First-principles data

crystal, space group, method, result
HfFe2Si2, Pbcm, DFT-r2SCAN, shear modulus 104 GPa; Young's modulus 260 GPa
SrRu2Sb2, I4/mmm, DFT-r2SCAN, shear modulus 47.4 GPa; Young's modulus 120 GPa; Poisson ratio 0.27; density 7.81 g/cm³; hydrostatic bulk modulus 83.7 GPa; universal anisotropy index 0.38